Calculated properties

- (101) tetragonal CsRb$_{2}$BN$_{2}$ surface (space group No. 139): r²SCAN+rVV10 surface formation energy 0.3 J m⁻²
- (121) orthorhombic LaAg$_{2}$ surface (space group No. 74): PBE surface formation energy 0.7 J m⁻²
- (100) monoclinic Ga$_{2}$Al$_{2}$P$_{3}$Cl$_{3}$ surface (space group No. 5), 15.4 Å film: PET-OMat-S (machine-learned potential) surface formation energy 0.4 J m⁻²
- (010) orthorhombic PtCuSn$_{2}$ surface (space group No. 58), 10.5 Å film: PBEsol surface formation energy 1.1 J m⁻²